Formula & Space group & Method & Remark & Result & observed \\
\hline
InAl2SnS6 & C2/c & r2SCAN meta-GGA & - & E above hull 77 meV atom⁻¹; cohesive energy of the solid 3.93 eV/atom; DOS(E_F) 0.20 per eV per atom; unrenormalized Sommerfeld coefficient γ_0 4.8 mJ/(mol K²); density 3.60 g/cc; ΔE_f with SOC -0.869 eV/atom & - \\
dhcp Pd & - & r2SCAN meta-GGA & - & E above hull 14 meV atom⁻¹; cohesive energy of the solid 4.09 eV/atom; DOS(E_F) 1.31 per eV per atom; unrenormalized Sommerfeld coefficient γ_0 3.08 mJ/(mol K²); density 11.78 g/cc & Pd (Fm-3m): Sommerfeld coefficient 9.42 mJ/(mol K²) (low-temperature calorimetry), density 12 g/cm³ (at STP); Pd (fcc, Fm-3m): cohesive energy 3.89 eV per atom \\
Pd4InGe & Pnma & r2SCAN meta-GGA & - & E above hull 30 meV atom⁻¹; cohesive energy of the solid 4.29 eV/atom; DOS(E_F) 0.35 per eV per atom; unrenormalized Sommerfeld coefficient γ_0 5.04 mJ/(mol K²); density 10.56 g/cc & - \\
amorphous ZrHfNbOx (Zr:Hf:Nb = 57:33:10) & - & r²SCAN+rVV10 & a learned potential made the glass & vibrational entropy S_vib at 300 K 2.32 k_B per atom; E_ZPE 68.5 meV atom⁻¹ & - \\
Cu3Cr8SnS16 & R3m & r2SCAN meta-GGA & - & E above hull 0.0 meV atom⁻¹; cohesive energy of the solid 4.12 eV/atom; DOS(E_F) 0.25 per eV per atom; unrenormalized Sommerfeld coefficient γ_0 16.5 mJ/(mol K²); density 4.14 g/cc; ΔE_f with SOC -0.897 eV/atom & - \\
NaAg5Br8 & I-4 & r²SCAN+rVV10 & - & E above hull 30 meV atom⁻¹; cohesive energy of the solid 2.62 eV/atom; DOS(E_F) 0.70 per eV per atom; unrenormalized Sommerfeld coefficient γ_0 23.2 mJ/(mol K²); density 5.72 g/cc & - \\
Nd3TiSb5 & P63/mcm & r²SCAN+rVV10 & 4f levels left out & E above hull 30 meV atom⁻¹; DOS(E_F) 0.35 per eV per atom; unrenormalized Sommerfeld coefficient γ_0 7.47 mJ/(mol K²); density 7.58 g/cc; ΔE_f with SOC -1.087 eV/atom & - \\
YCuSb & P-6m2 & r2SCAN meta-GGA & - & E above hull 139 meV atom⁻¹; cohesive energy of the solid 4.31 eV/atom; DOS(E_F) 0.49 per eV per atom; unrenormalized Sommerfeld coefficient γ_0 3.45 mJ/(mol K²); density 6.88 g/cc; ΔE_f with SOC -0.792 eV/atom & - \\